Calculated properties

[r²SCAN] tetragonal CaNi₂Si₂ (I4/mmm): mass density = 4.69 g/cm3, energy of cohesion = 4.80 eV per atom, N(E_F) = 0.539 per eV per atom
[r²SCAN] tetragonal Mn₃TiV (P4/nmm): mass density = 6.23 g/cm3, energy of cohesion = 3.95 eV per atom, N(E_F) = 0.644 per eV per atom
[r2SCAN+D3] monoclinic Ca(OH)₂·H₂O (Pm): mass density = 2.25 g/cm3, formation energy ΔE_cp relative to the most competing phases = 26 meV atom⁻¹
[r2SCAN+rVV10] Na3In5Si8O24 (C2): mass density = 4.40 g/cm3, formation energy ΔE_cp relative to the most competing phases = 41 meV atom⁻¹, energy of cohesion = 5.68 eV per atom
[r²SCAN] monoclinic Cs₃HP₂Zn (Cm): mass density = 3.05 g/cm3, formation energy ΔE_cp relative to the most competing phases = 57 meV atom⁻¹, energy of cohesion = 2.24 eV per atom
[r2SCAN+rVV10] tetragonal Cl₆OsRb (P4/nmm): mass density = 3.54 g/cm3, formation energy ΔE_cp relative to the most competing phases = 26 meV atom⁻¹, energy of cohesion = 3.31 eV per atom
[GGA-PBEsol] hexagonal AlZn (P6̄m2): mass density = 4.99 g/cm3, N(E_F) = 0.36 per eV per atom
[r²SCAN] PbTa2O6 (P4/mmm): mass density = 8.83 g/cm3, formation energy ΔE_cp relative to the most competing phases = 60 meV atom⁻¹, energy of cohesion = 6.68 eV per atom